We ran PET-OMat, harmonic, at constant volume, on a structure that the potential relaxed and DFT didn't on SrLa₂MnO₆ (P2₁/c, monoclinic) and found that its harmonic vibrational heat capacity at T = 298 K using a machine-learning force field (MLFF) is 208 J/(mol K). We ran r2SCAN+rVV10 on NiIrSb₆ (C2/m, monoclinic) and found that its formation energy relative to the convex hull is 36 meV atom⁻¹, its cohesive energy of the solid is 3.89 eV/atom, its N(E_F) is 0.39 per eV per atom, its unrenormalized Sommerfeld coefficient γ_0 is 7.28 mJ/(mol K²), its theoretical density is 8.29 g/cm3 and its formation energy per atom including spin-orbit coupling is -0.228 eV/atom. When FeNi2Au (Pmmm) is calculated with r2SCAN, the formation energy relative to the convex hull is 78 meV atom⁻¹, the cohesive energy of the solid is 4.36 eV/atom, the N(E_F) is 0.48 per eV per atom, the unrenormalized Sommerfeld coefficient γ_0 is 4.52 mJ/(mol K²), the theoretical density is 12.07 g/cm3 and the formation energy per atom including spin-orbit coupling is -0.024 eV/atom. We ran r2SCAN on cubic perovskite barium bismuth oxide (BaBiO3) and found that its formation energy relative to the convex hull is 27 meV atom⁻¹, its cohesive energy of the solid is 4.54 eV/atom, its N(E_F) is 0.16 per eV per atom, its unrenormalized Sommerfeld coefficient γ_0 is 1.85 mJ/(mol K²), its theoretical density is 7.85 g/cm3 and its formation energy per atom including spin-orbit coupling is -1.870 eV/atom. In the lab, BaBiO3 (orthorhombic) shows a density of 7.88 g/cm³. When NiCrTiS4 (Imma) is calculated with r2SCAN, the formation energy relative to the convex hull is 4 meV atom⁻¹, the cohesive energy of the solid is 4.64 eV/atom, the N(E_F) is 0.12 per eV per atom, the unrenormalized Sommerfeld coefficient γ_0 is 1.89 mJ/(mol K²) and the theoretical density is 3.97 g/cm3. When Na₂N₂F (R3̄m, rhombohedral) is calculated with r2SCAN, the formation energy relative to the convex hull is 20 meV atom⁻¹, the cohesive energy of the solid is 3.77 eV/atom, the N(E_F) is 0.32 per eV per atom, the unrenormalized Sommerfeld coefficient γ_0 is 3.80 mJ/(mol K²) and the theoretical density is 2.40 g/cm3. When VTa₈ (I4/mmm, tetragonal) (lattice fixed to that of VMo₈) is calculated with PBEsol+DMFT, the electronic specific-heat coefficient γ is 24.651 mJ/(mol K²). When Hf₂Pd₄Au₃ (C2/m, monoclinic) is calculated with r2SCAN, the formation energy relative to the convex hull is 9 meV atom⁻¹, the cohesive energy of the solid is 5.05 eV/atom, the N(E_F) is 0.40 per eV per atom, the unrenormalized Sommerfeld coefficient γ_0 is 8.55 mJ/(mol K²), the theoretical density is 15.25 g/cm3 and the formation energy per atom including spin-orbit coupling is -0.689 eV/atom. We ran r2SCAN+rVV10 on Sc3CF3 (R-3) and found that its formation energy relative to the convex hull is 40 meV atom⁻¹, its cohesive energy of the solid is 6.01 eV/atom, its N(E_F) is 0.48 per eV per atom, its unrenormalized Sommerfeld coefficient γ_0 is 7.98 mJ/(mol K²) and its theoretical density is 3.71 g/cm3. We ran PBEsol+DMFT on Y₂RhSi (Amm2, orthorhombic) and found that its electronic specific-heat coefficient γ is 6.256 mJ/(mol K²). We ran r2SCAN+rVV10 on ordered In₀.₂₅Ga₀.₇₅Sb (P4̄3m, cubic) and found that its V(300 K) is 30.15 Å^3/atom, its ρ(300 K) is 5.58 g/cm3, its static-lattice bulk modulus is 53 GPa, its B(0 K) is 52 GPa, its B(300 K) is 51 GPa and its heat capacity C_p at 300 K is 48.0 J/(mol K). When Ta₂WVS₈ (Imm2, orthorhombic) (under 1.5 GPa) is calculated with PBEsol+DMFT, the electronic specific-heat coefficient γ is 18.54 mJ/(mol K²). We ran PET-MAD, harmonic, on a structure that the potential relaxed and DFT didn't on ZrGaSi2 (Cmcm) and found that its edge ratio ν_high/ν_low of the lowest-lying vibrational band gap predicted by an ML potential (1 for a gapless spectrum) is 1, its ZPE (MLIP) is 40.5 meV atom⁻¹ and its harmonic lattice entropy at 298 K from ML force field phonons is 110.4 J/(mol K). When MnOF (Pm, monoclinic) is calculated with r2SCAN+U, the formation energy relative to the convex hull is 33 meV atom⁻¹, the N(E_F) is 0.04 per eV per atom, the unrenormalized Sommerfeld coefficient γ_0 is 0.30 mJ/(mol K²) and the theoretical density is 4.47 g/cm3. When TaAlRu₄ (F4̄3m, cubic) is calculated with PBEsol+DMFT, the electronic specific-heat coefficient γ is 21.288 mJ/(mol K²). When Sr10Ge6F (I-42m) is calculated with r2SCAN, the formation energy relative to the convex hull is 3 meV atom⁻¹, the cohesive energy of the solid is 3.46 eV/atom, the N(E_F) is 0.49 per eV per atom, the unrenormalized Sommerfeld coefficient γ_0 is 19.5 mJ/(mol K²) and the theoretical density is 4.26 g/cm3. We ran r2SCAN on V3Rh5 (Amm2) and found that its formation energy relative to the convex hull is 18 meV atom⁻¹, its cohesive energy of the solid is 5.57 eV/atom, its N(E_F) is 0.60 per eV per atom, its unrenormalized Sommerfeld coefficient γ_0 is 11.36 mJ/(mol K²) and its theoretical density is 10.28 g/cm3. When TiMnFe₂Ir₂Al₂ (C2, monoclinic) is calculated with r2SCAN, the formation energy relative to the convex hull is 67 meV atom⁻¹, the cohesive energy of the solid is 5.43 eV/atom, the N(E_F) is 0.44 per eV per atom, the unrenormalized Sommerfeld coefficient γ_0 is 8.32 mJ/(mol K²), the theoretical density is 10.12 g/cm3 and the formation energy per atom including spin-orbit coupling is -0.592 eV/atom. When sodium hexahydroaluminate (Na3AlH6) (P2₁/c, monoclinic) is calculated with r2SCAN, the vibrational entropy at 50 K is 11 J/(mol K), the vibrational entropy at 100 K is 43 J/(mol K), the vibrational entropy at 200 K is 103 J/(mol K), the vibrational entropy at 298 K is 151 J/(mol K), the vibrational entropy at 600 K is 266 J/(mol K) and the vibrational entropy at 1000 K is 374 J/(mol K). We ran r2SCAN on Mg₃CuSi₂ (Pnma, orthorhombic) and found that its formation energy relative to the convex hull is 111 meV atom⁻¹, its cohesive energy of the solid is 3.15 eV/atom, its N(E_F) is 0.34 per eV per atom, its unrenormalized Sommerfeld coefficient γ_0 is 4.74 mJ/(mol K²) and its theoretical density is 2.93 g/cm3. We ran r2SCAN+rVV10 on Sr3Y3ScTe8 (R-3m) and found that its formation energy relative to the convex hull is 42 meV atom⁻¹, its cohesive energy of the solid is 4.62 eV/atom, its N(E_F) is 0.35 per eV per atom, its unrenormalized Sommerfeld coefficient γ_0 is 12.4 mJ/(mol K²), its theoretical density is 5.24 g/cm3 and its formation energy per atom including spin-orbit coupling is -1.736 eV/atom. When HfNi₂Zn₃ (P6/mmm, hexagonal) is calculated with r2SCAN, the formation energy relative to the convex hull is 13 meV atom⁻¹, the cohesive energy of the solid is 3.67 eV/atom, the N(E_F) is 0.69 per eV per atom, the unrenormalized Sommerfeld coefficient γ_0 is 9.72 mJ/(mol K²), the theoretical density is 9.86 g/cm3 and the formation energy per atom including spin-orbit coupling is -0.322 eV/atom. When Ti2Ta2NbB6 (Cmmm) is calculated with r2SCAN, the formation energy relative to the convex hull is 18 meV atom⁻¹, the cohesive energy of the solid is 7.20 eV/atom, the N(E_F) is 0.18 per eV per atom, the unrenormalized Sommerfeld coefficient γ_0 is 4.7 mJ/(mol K²), the theoretical density is 8.95 g/cm3 and the formation energy per atom including spin-orbit coupling is -0.938 eV/atom. We ran PBEsol+DMFT on MnGaB (C2/m, monoclinic) and found that its electronic specific-heat coefficient γ is 4.245 mJ/(mol K²). We ran r2SCAN on HfTaMoRh (F4̄3m, cubic) and found that its formation energy relative to the convex hull is 85 meV atom⁻¹, its cohesive energy of the solid is 6.83 eV/atom, its N(E_F) is 0.38 per eV per atom, its unrenormalized Sommerfeld coefficient γ_0 is 3.60 mJ/(mol K²), its theoretical density is 13.84 g/cm3 and its formation energy per atom including spin-orbit coupling is -0.494 eV/atom. We ran r2SCAN on SrAg6Ga2 (P4/mmm) and found that its formation energy relative to the convex hull is 29 meV atom⁻¹, its cohesive energy of the solid is 2.92 eV/atom, its N(E_F) is 0.39 per eV per atom, its unrenormalized Sommerfeld coefficient γ_0 is 8.19 mJ/(mol K²) and its theoretical density is 8.16 g/cm3. When NbW2Ge2Si4 (Fmm2) is calculated with PBEsol+DMFT, the electronic specific-heat coefficient γ is 6.255 mJ/(mol K²). We ran r2SCAN, harmonic, at constant volume on Na₄Pd₂O (P4/nmm, tetragonal) and found that its C_V(298 K) from r2SCAN harmonic phonons is 163.1 J/(mol K). We ran PBEsol+DMFT on Mn₂FeCo (I4̄m2, tetragonal) and found that its electronic specific-heat coefficient γ is 32.704 mJ/(mol K²). When Fe₄Ni₁₅Rh (P4/mmm, tetragonal) is calculated with r2SCAN, the formation energy relative to the convex hull is 12 meV atom⁻¹, the cohesive energy of the solid is 4.79 eV/atom, the N(E_F) is 0.77 per eV per atom, the unrenormalized Sommerfeld coefficient γ_0 is 36.4 mJ/(mol K²) and the theoretical density is 9.12 g/cm3. When BaNiZn₃ (Pm3̄m, cubic) is calculated with r2SCAN, the formation energy relative to the convex hull is 35 meV atom⁻¹, the cohesive energy of the solid is 2.42 eV/atom, the N(E_F) is 0.31 per eV per atom, the unrenormalized Sommerfeld coefficient γ_0 is 3.60 mJ/(mol K²) and the theoretical density is 6.18 g/cm3. When Be₂AsN₃ (Cmc2₁, orthorhombic) is calculated with PBEsol, the lowest optical phonon frequency at Γ (imaginary shown as negative) is 207.4 cm-1, the mean high-frequency relative permittivity is 5.357, the mean coefficient of linear thermal expansion at T = 300 K is 4.192 ppm/°C, the mean Gruneisen parameter ⟨γ⟩ (300 K) is 0.924, the C_P(T = 300 K) is 84.18 J/(mol K) and the S(298.15 K) is 53.400 J/(mol K).